Calculations on the (010) surface of Y2Rh2Zn [Immm] (5.8 Å film) with hybrid DFT (HSE06) (remark: doubtful: it includes the strain energy of another functional's geometry) yield a surface energy σ of 1.42 J m⁻². With DFT (r2SCAN), we obtain for the (100) facet of CsFeMoO5 [Pna2_1] a surface energy σ of 0.31 J m⁻².